We ran PET-OMat-S (machine-learned potential) on Mn3Pd2Pt in P4/mmm (remark: not the ground state) and found that its volume of the unit cell is 90.81 Å³, its number of formula units Z is 1 and its volume per atom is 15.13 Å³.
We ran r²SCAN on Al2Se4Sr in Cccm and found that its unit cell volume is 759.1 Å³ and its number of atoms in the cell is 28.